Calculated properties

Task: estimate the HISS result for wurtzite-stannite CZGS (Pmn2₁).
Answer: calculated largest spacing between adjacent energy levels near the Fermi level 2.304 eV and calculated energy separation between the highest filled and lowest empty states 2.304 eV
As measured, it has a band gap of 2.14 eV (wurtz-stannite, indirect, E parallel to b, extrapolated to 0 K, polarised optical absorption).

Task: estimate the r2SCAN result for MnAu2 (I4/mmm).
Answer: mean onsite force constant of the manganese atoms 97 N/m and mean onsite force constant of the gold atoms 104 N/m

Q: What does r2SCAN give for half-Heusler NbCoSn?
A: The largest linear electro-optic coefficient is 2.28 pm/V, the largest product of the cubed refractive index and the Pockels coefficient is 234 pm/V, the highest n³r normalized by the relative permittivity in the field direction is 6.85 pm/V and the RI is 4.682.

Q: What does BEEF-vdW give for LiLa2NbO6 (P21/c)?
A: The calculated Eg (direct) is 3.499 eV.